Computed values

YScC (space group C2/m) / r2SCAN+rVV10 / energy above the hull (EAH) 12 meV/atom / E_coh per atom 5.92 eV atom⁻¹ / electronic density of states at the Fermi level N(EF) 0.46 per eV per atom / bare linear specific-heat coefficient γb 3.21 mJ/(mol K²) / crystallographic density Dx 3.99 g/cm³
Y8Bi3Sb3 (space group C2) / r2SCAN+rVV10 / energy above the hull (EAH) 46 meV/atom / E_coh per atom 4.71 eV atom⁻¹ / electronic density of states at the Fermi level N(EF) 0.47 per eV per atom / bare linear specific-heat coefficient γb 15.7 mJ/(mol K²) / crystallographic density Dx 7.09 g/cm³ / ΔEf with SOC -1.068 eV atom⁻¹